Computed values

| Crystal | Space group | Functional | Result |
|---|---|---|---|
| monoclinic C15H17F2NO2 | P21 | r2SCAN+rVV10 | energy above the convex hull 253 meV per atom; cohesion energy 4.78 eV/atom; theoretical density 1.46 g/cm^3 |
| tetragonal Rb3CuF6 | I4/m | r2SCAN | energy above the convex hull 0.0 meV per atom; cohesion energy 3.69 eV/atom; theoretical density 4.04 g/cm^3 |
| Li13P4N10Cl3 | Fm-3m | r2SCAN | energy above the convex hull 0.0 meV per atom; cohesion energy 4.01 eV/atom; theoretical density 2.30 g/cm^3 |
| NiGeSe3 | C2/m | r2SCAN+rVV10 | energy above the convex hull 49 meV per atom; cohesion energy 3.70 eV/atom; theoretical density 5.26 g/cm^3 |
| tetragonal Mg2AuInSe4 | I-42m | r2SCAN+rVV10 | energy above the convex hull 84 meV per atom; cohesion energy 3.49 eV/atom; theoretical density 5.29 g/cm^3; ΔHf (incl. SOC) -0.874 eV/atom |
| monoclinic AgHg2GaF8 | C2/m | r2SCAN | energy above the convex hull 44 meV per atom; cohesion energy 3.08 eV/atom; theoretical density 6.86 g/cm^3; ΔHf (incl. SOC) -1.927 eV/atom |
| Cs2PBr5 | I4mm | r2SCAN+rVV10 | energy above the convex hull 36 meV per atom; cohesion energy 2.78 eV/atom; theoretical density 3.88 g/cm^3 |
| tetragonal MnIn3Cl5 | I4/mcm | r2SCAN+U+rVV10 | energy above the convex hull 48 meV per atom; theoretical density 3.93 g/cm^3 |
| triclinic Na2HgAuBr6 | P1 | r2SCAN+rVV10 | energy above the convex hull 63 meV per atom; cohesion energy 2.45 eV/atom; theoretical density 5.20 g/cm^3; ΔHf (incl. SOC) -0.871 eV/atom |
| monoclinic K3Np2PuS6 | C2/m | r2SCAN+rVV10 | energy above the convex hull 0.0 meV per atom; cohesion energy 4.86 eV/atom; theoretical density 5.29 g/cm^3; ΔHf (incl. SOC) -1.919 eV/atom |
| triclinic C17H13FO4S | P-1 | r2SCAN+rVV10 | energy above the convex hull 278 meV per atom; cohesion energy 5.12 eV/atom; theoretical density 1.66 g/cm^3 |
| monoclinic C16H14Ag4I5N | Pc | r2SCAN+rVV10 | energy above the convex hull 132 meV per atom; cohesion energy 4.60 eV/atom; theoretical density 3.66 g/cm^3; ΔHf (incl. SOC) -0.074 eV/atom |